NiAl(110)/BeO(11−20) interface
functional: r2SCAN+rVV10
remark: this method failed a lab check: a work of adhesion's change between two substrates
interface separation energy: 0.37 J/m2
work of adhesion Wad (at most 2γ_metal): 0.37 J/m2
contact angle (CA): 144 degrees

spinel Rh2MgO4 in Fd-3m, no. 227
functional: DFT-r2SCAN
G: 58 GPa
elastic modulus (E): 157 GPa

VY2O5 in C2/c, no. 15
functional: r2SCAN+U
∂Eg/∂p: -0.4 meV/GPa
calculated dE_g/d ln V: 0.04 eV
calculated slope of the minimum direct gap vs. ln(V/V0): -0.46 eV
volume dependence of the magnetic moment, ∂ln m/∂ln V: 0.07
bulk modulus B: 93.2 GPa

K5AlW6O22 in C2
functional: DFT-r2SCAN
ΔE(VB1–VB2): 0.00 eV

AlIrMnTa in F-43m, no. 216
functional: DFT-r2SCAN
shortest Mn–Al bond length: 2.63 Å
shortest Ta–Ir bond length: 2.63 Å
shortest Ta–Mn bond length: 2.63 Å

Ba(OH)Cl in Pnma, holes
functional: HSE06+SOC
thermopower S with 1e+18 carriers/cm³ at 600 K: 774 uV/K
thermopower S with 1e+19 carriers/cm³ at 600 K: 576 uV/K
thermopower S with 1e+20 carriers/cm³ at 600 K: 378 uV/K
thermopower S with 1e+21 carriers/cm³ at 600 K: 185 uV/K

Cu2As2SeS in Pmc21, 1 + 1 superlattice
functional: DFT-r2SCAN
N(E) within ~0.4 eV of EF: 0.095 states/eV per atom

chalcopyrite beryllium silicon nitride in I-42d, no. 122, temperature: 300, grain: 20
functional: Boltzmann equation in r2SCAN
κl,avg (300 K, phonon BTE, r2SCAN): 179.46 W/mK
r2SCAN BTE phonon thermal conductivity κph in the direction of poorest heat conduction at room temperature: 166.64 W/mK
max-to-min anisotropy ratio of the phonon thermal conductivity at room temperature from r²SCAN BTE calculations: 1.23
average phonon broadening relative to mode frequency at room temperature from the BTE with the r2SCAN functional: 0.15 %
off-diagonal share of the lattice thermal conductivity at room temperature from r2SCAN Boltzmann transport: 0.35 %
r2SCAN orientationally averaged lattice thermal conductivity κ_lat for 20 nm grains at room temperature: 26.5 W/mK

TaHf2MgN4 in P4/mmm, no. 123
functional: DFT-r2SCAN
total magnetic moment per atom: 0.00 μ_B/atom

3R β-copper(I) thiocyanate, hydrogen interstitial defect
functional: DFT-HSE06
charge-state transition level (+/0) referenced to the VBM: 0.33 eV
charge-state transition level (+/0) under the CBM: 3.09 eV
charge-state transition level (0/-) referenced to the VBM: 1.07 eV
charge-state transition level (0/-) under the CBM: 2.36 eV

TaN in P-62m
functional: DFT-r2SCAN
total magnetic moment per atom: 0.00 μ_B/atom

Bi2Ca6AsP in P21/c, no. 14, carbon incorporated on the phosphorus sublattice, at the allowed chemical potentials that minimize its formation energy
functional: r2SCAN+rVV10 with HSE06 band edges
remark: further charges may be stable
ΔEf(q = 0) with the Fermi energy at the VBM: 2.49 eV
ΔEf(q = -1) with the Fermi energy at the VBM: 3.10 eV